Simulation summary

Within HSE, ZrNi6P4 (P-6m2) is found to have a DOS within ~0.4 eV of EF of 0.381 states/eV per atom.